Computed values

MACE-MPA-0 (machine-learned potential) run on InGa3BAs5 (R3m) (remark: without LO-TO splitting) finished: highest optical phonon frequency at Γ = 429 cm⁻¹
r²SCAN run on YRu2P2 (I4/mmm) (remark: without LO-TO splitting) finished: highest optical phonon frequency at Γ = 415 cm⁻¹
r2SCAN+rVV10 run on CuIn2AsTe2 (I-4m2) (remark: without LO-TO splitting) finished: highest optical phonon frequency at Γ = 211 cm⁻¹
GGA-PBEsol run on TiWGe (P4/nmm, #129) (remark: without LO-TO splitting) finished: highest optical phonon frequency at Γ = 405 cm⁻¹